Computed values

* Mn2NiCuAl2 (C2/m): r2SCAN largest atomic moment 3.89 μB, magnetisation 0.00 T, size of the spin polarisation at Fermi level 0.00 %, lead of parallel spins over the best other order -82 meV per magnetic atom
* Mn3Fe3GaSiB (P-6): r2SCAN largest atomic moment 3.01 μB, magnetisation 1.74 T, size of the spin polarisation at Fermi level 27 %, lead of parallel spins over the best other order 31 meV per magnetic atom